DFT results

Q: What does r2SCAN+U give for NaYPuCl6 (P-31c)?
A: The E_hull is 21 meV/atom and the volumetric mass density is 3.65 g/cm³.

Task: estimate the r2SCAN meta-GGA result for HfZnLi2O4 (I-4m2).
Answer: E_hull 46 meV/atom, cohesive energy (E_coh) 5.41 eV/atom, volumetric mass density 6.78 g/cm³ and heat of formation with spin-orbit effects included -2.617 eV/atom